MgLaNS in P4/mmm, No. 123 by DFT (r2SCAN) → unit cell volume (4 atoms) 76.53 Å³
ordered LaMg3Si0.5Ge0.5 in Amm2, No. 38 by DFT (r2SCAN) → unit cell volume 488.5 Å³, number of atoms in the cell 20
RbTaF6 in R-3 by DFT (r2SCAN) → unit cell volume (hexagonal axes, Z = 3) 390.2 Å³
C16H22Br6F2N2Pb in P-1, No. 2 by BEEF-vdW → unit cell volume 684.4 Å³, number of atoms in the cell 49
Mg3Hg3Se5Te in P3m1 by PET-OMAD-S (machine-learned potential) → unit cell volume (12 atoms) 341.5 Å³, volume per atom 28.46 Å³
CSe2 in Cmce, No. 64 by optB86b-vdW → unit cell volume (Z = 4) 335.9 Å³
WVO4 in Cmmm, No. 65 by DFT-PBE → unit cell volume 130.3 Å³, number of formula units Z 2
Cu2PbSTeSe in P2_1, No. 4 by DFT-PBEsol → unit cell volume (12 atoms) 292.8 Å³, volume per atom 24.40 Å³
Pt4Cd3Al in I4/mmm by DFT (LDA) → unit cell volume (16 atoms) 251.5 Å³
WCo in P-6m2, No. 187 by SevenNet-0 (machine-learned potential) → unit cell volume (Z = 1) 26.72 Å³, volume per atom 13.36 Å³
Y3FeCu in P63/m by MACE-MPA-0 (machine-learned potential) → unit cell volume 234.2 Å³, number of atoms in the cell 10
Ag2InRhF8 in P-1, No. 2 by r2SCAN+rVV10 → unit cell volume 162.5 Å³, number of formula units Z 1
BiSbTe3 in R3m, No. 160 by rev-vdW-DF2 → unit cell volume (hexagonal axes, Z = 3) 507.3 Å³
Ti2PtN in R-3m, No. 166 by DFT-PBEsol → unit cell volume (hexagonal axes, Z = 3) 148.9 Å³
PdPtSi in Pnma, No. 62 by DFT (r2SCAN) → unit cell volume (Z = 4) 174.1 Å³, volume per atom 14.51 Å³
ordered InP0.375As0.25Sb0.375 in Pm, No. 6 by DFT-PBEsol → unit cell volume 470.7 Å³, number of atoms in the cell 16